First-principles data

We ran r²SCAN on Mg3MnO4 (space group Pmmm, orthorhombic) ((010)-plane biaxial strain: -1.6%) and found that its max. atomic spin moment m_s is 4.297 Bohr magnetons, its orbital part of the moment on the most strongly magnetic element is 0.002 Bohr magnetons, its strain energy E_s is 5.073 meV/atom and its average in-plane normal stress (+ tensile, − compressive) is -5.437 GPa.

We ran r²SCAN on beta-BaZn2P2 (temp. 300 K) and found that its κ_L along a in a single 100 nm grain is 2.8 W/m-K, its phonon thermal conductivity in the b direction inside one 100 nm grain is 2.8 W/m-K and its lattice thermal conductivity along the c axis within a single 100 nm grain is 1.4 W/m-K.

When Ta2Nb4CN2 (space group C2, monoclinic) is calculated with BEEF-vdW, the density of electronic states g(E) within roughly 0.2 eV on either side of the Fermi level is 0.329 states/eV per atom.

We ran r2SCAN+rVV10 on Pt5Se4(001) on top of Gd3BiO3(100) and found that its minimum distance across the interface d_min is 2.30 angstrom and its interface dipole barrier is 2.37 eV.

We ran r²SCAN on MgBeO2 (space group I-42d, tetragonal) and found that its density ρ is 3.00 g/cc, its energy relative to the most stable decomposition products is 150 meV/atom and its cohesive energy of the solid is 5.62 eV/atom.

When Na2BaSiS4 (space group I-42m) is calculated with r2SCAN+rVV10 shifted to the HSE06 gap, the n_o(589 nm) is 2.08 and the refractive index along the c axis at 589 nm is 2.11.

When Ca2TaWN5 (space group Cmc21, orthorhombic) is calculated with r²SCAN, the powder d_eff is 11.9 pm/V, the largest nonlinear optical coefficient d with fundamental and second harmonic polarised in the same direction is 19.9 pm/V and the Miller's rule coefficient Δ is 0.056 pm/V.

We ran r²SCAN on Ti4MnBi2 (space group I4/mcm, tetragonal) and found that its E_f is -0.30 eV/atom.

When Ag4Au3In (space group C2/m, monoclinic) is calculated with r²SCAN, the lightness (L*) is 91, the a* is 1, the b* is 13 and the C* value in CIELAB color space is 13.

When Mg2TiO3 (space group R3m, rhombohedral) is calculated with r²SCAN, the E_f is -2.84 eV/atom.

We ran r²SCAN on Sr2Ag4ZnGa3 (space group P-4m2) and found that its density of electronic states at ε_F is 0.53 per eV per atom.

We ran r²SCAN on BaRuV2O8 (space group P-3, trigonal) and found that its distance to the convex hull is 39 meV/atom, its cohesive energy of the solid is 5.76 eV/atom and its density ρ is 4.34 g/cc.

We ran EAM (force field) on α-Co (space group P63/mmc, hexagonal) (under uniaxial strain of +1% in the [1-100] direction) and found that its wavenumber of the lowest-lying optical phonon at the Brillouin zone centre (negative if imaginary) is 162.5 cm⁻¹.

We ran r2SCAN+rVV10 on Pm-3m BaMoO3(100) on Fd-3m Ge(100) and found that its minimum distance across the interface d_min is 2.51 angstrom and its interface dipole barrier is -1.69 eV.

When LaYPt2 (space group Amm2, orthorhombic) ((001)-plane biaxial strain: +1.6%) is calculated with DFT-LDA, the volume per atom is 22.7 A^3/atom.

When Fe substituting for Ni in W6PtNi (space group P4/mmm) (1 in 4) is calculated with GGA-PBEsol, the substitution energy is 0.64 eV.

We ran r²SCAN on CaScAu2Ga2 (space group P-3m1, trigonal) and found that its shear modulus μ is 43.9 GPa, its Young's modulus (Y) is 111 GPa, its Poisson ratio is 0.26, its density ρ is 8.48 g/cc, its B is 71.2 GPa and its universal anisotropy index A^U is 0.87.

When LaPt2Cu (space group R-3m, rhombohedral) is calculated with r²SCAN, the Pugh's ratio B/G is 2.74, the speed of sound (longitudinal) is 4.09 km/s, the shear sound velocity is 2.03 km/s, the Debye-averaged speed of sound is 2.27 km/s, the θ_Debye is 256 K and the minimum phonon thermal conductivity is 0.65 W/m-K.

We ran r²SCAN on Y3Pd2Ga9 (space group Immm, orthorhombic) and found that its bare Drude plasma energy is 2.89 eV, its lowest unscreened intraband plasma energy over electric-field directions is 2.69 eV, its lowest plasmon energy is 14.49 eV, its solar absorptance at zero transmittance is 40 %, its VLT (10 nm film) is 15 % and its hyperbolic window width is 0.00 eV.

We ran r²SCAN on laurionite-type Pb(OH)I and found that its C11 is 35.4 GPa, its C12 is 16.7 GPa, its C13 is 16.5 GPa, its C22 is 53.0 GPa, its C23 is 15.8 GPa and its C33 is 39.5 GPa.

When lithium vacancy diffusion in ordered LiTa0.5Nb0.5O3 (space group R3, rhombohedral) (ion charge: 1, path: the easiest) is calculated with HSE06 on a learned potential's paths, the migration energy is 1.21 eV.

We ran r²SCAN on NiAs-type BaO (space group P63/mmc) and found that its density ρ is 6.02 g/cc, its energy relative to the most stable decomposition products is 120 meV/atom and its cohesive energy of the solid is 5.08 eV/atom. In the lab, BaO (cubic, Fm-3m) shows a density of 5.992 g/cm³ (single crystal, 298 K). In the lab, BaO (rock salt, Fm-3m) shows a cohesive energy of 235 kcal/mol.

We ran r²SCAN on Y8Pd2Au (space group C2/m, monoclinic) and found that its volume per atom is 27.1 A^3/atom.

When GaNb(PO4)2(SO4) (space group Cc, monoclinic) is calculated with r²SCAN (remark: signs depend on the cell's orientation), the NLO coefficient d33 is -3.21 pm/V, the NLO coefficient d31 is 2.03 pm/V, the NLO coefficient d11 is 2.01 pm/V, the NLO coefficient d12 is -1.99 pm/V, the NLO coefficient d32 is 1.63 pm/V and the NLO coefficient d13 is -1.23 pm/V.

We ran vdW-DF2 on BaMg2As2 (space group I4/mmm) and found that its volume per atom is 27.7 A^3/atom.

We ran r2SCAN+U on Ba2Sr6MnTi7O22 (space group Cmm2, orthorhombic) and found that its 5p orbital population per Ba atom (occupied states) is 5.9, its mean energy of the filled barium 5p states measured from the valence band edge is -12.11 eV, its 3d orbital population per Mn atom (occupied states) is 5.2, its mean energy of the filled manganese 3d states measured from the valence band edge is -3.33 eV, its 3d orbital population per Ti atom (occupied states) is 2.0 and its mean energy of the filled titanium 3d states measured from the valence band edge is -4.82 eV.

We ran r2SCAN+rVV10 on CaN2I2 (space group C2/m, monoclinic) and found that its N–N nearest-neighbor distance is 1.09 angstrom and its shortest Ca–I bond length is 3.13 angstrom.

When Y5Rh4In (space group P4/mmm) is calculated with r²SCAN, the unscreened plasma frequency is 3.73 eV, the rms band velocity at the Fermi level is 4.92 ×10⁵ m/s, the λ × ρ_0 is 19.5 ×10⁻¹⁶ Ω m², the lowest free-carrier plasma energy is 3.65 eV, the max. plasma freq. is 3.90 eV and the ρλ product along the best axis is 19.1 ×10⁻¹⁶ Ω m².

We ran r²SCAN on ScHfZn2 (space group P4/mmm, tetragonal) and found that its unscreened plasma frequency is 3.43 eV, its rms band velocity at the Fermi level is 3.38 ×10⁵ m/s, its λ × ρ_0 is 16.3 ×10⁻¹⁶ Ω m², its lowest free-carrier plasma energy is 3.27 eV, its max. plasma freq. is 3.51 eV and its ρλ product along the best axis is 15.7 ×10⁻¹⁶ Ω m².

When TaMoIr2 (space group I-4m2) is calculated with HSE12s, the wavenumber of the lowest-lying optical phonon at the Brillouin zone centre (negative if imaginary) is 107.6 cm⁻¹.

When the (01-15) surface of Ti2W3Re2Os (space group R-3m, rhombohedral) is calculated with r²SCAN, the surface energy σ is 3.56 J/m^2.

When Mg2NiIn8 (space group P4/mmm, tetragonal) is calculated with r²SCAN, the Ni 3d projected DOS at the Fermi level (states/eV per Ni atom) is 0.52, the In 5s projected DOS at the Fermi level (states/eV per In atom) is 0.12 and the In 5p projected DOS at the Fermi level (states/eV per In atom) is 0.31.